KHfSe2F (P21/m) by HSE06 -> calculated band gap 2.09 eV
Li₂MnO₂ (I4̄2d, #122) by HSE06 -> calculated band gap 3.19 eV
CaCoAgSi₂ (I4̄m2, #119) by WC -> calculated band gap 0.00 eV
BiNi₂ScO₆ (R3, #146) by HSE06 -> calculated band gap 2.41 eV
CsCa₃O (P4mm, #99) by r2SCAN -> calculated band gap 0.00 eV
Ca₂As (R3̄m, #166) by rev-vdW-DF2 -> calculated band gap 0.00 eV
Mn₃WO₆ (R3̄, #148) by r²SCANh -> calculated band gap 2.52 eV
Te₃SeO₈ (P1̄, #2) by GW (G0W0 from r²SCAN) -> calculated band gap 4.43 eV